Simulation summary

Within r2SCAN+U+rVV10, NiInCl3 (P4/mbm) is found to have a density of 4.20 g/cm³ and an energy above competing phases of 153 meV/atom.